[DFT (PBEsol)] tetragonal TiSi₃C₄ (P4̄m2): calculated minimum direct band gap = 1.274 eV
[PBEsol+D3(BJ)] tetragonal Li₂SrTiO₄ (I4̄2m): calculated minimum direct band gap = 4.755 eV
[DD-PBE0] rhombohedral Sc₂ZnGeO₆ (R3), +5.4% shear strain between [11-20] and [1-100]: calculated minimum direct band gap = 5.797 eV
[HSE06 hybrid DFT] tetragonal InAlP₂ (I4̄2d), (110)-oriented surface, 4.0 Å film: calculated minimum direct band gap = 2.941 eV; vs lab value: Al0.5In0.5P (alloy, F-43m): smallest direct gap = 2.61 eV (film, 6e+17 carriers per cm³, p-type cladding layer in laser structure, photoreflectance)